DFT results

r2SCAN run on GdCuSi (P6_3/mmc) finished: magnetisation = 1.46 T, spin polarisation at Fermi level = 55 %; vs lab value: GdCuSi (AlB2 type, P6/mmm): saturation moment per atom 2.3 μB